Computed values

CdZn4Te5 (P21) by HSE06, with r2SCAN's spin-orbit correction => theoretical energy gap of the cell's light-absorbing material 1.82 eV